Calculated properties

We ran SOGGA on BaHfP₂ (P4/nmm, no. 129) (remark: doubtful: it includes the strain energy of another functional's geometry) and found that its enthalpy of formation is -1.06 eV/atom.